crystal & space group & method & result \\
\hline
MoN3Re4 & P6_3/mmc, hexagonal & r²SCAN & net spin moment 0.00 Bohr magnetons per atom \\
K3PaS6Sn2 & C2/m, monoclinic & r2SCAN+rVV10 & me* 48.00 mₑ \\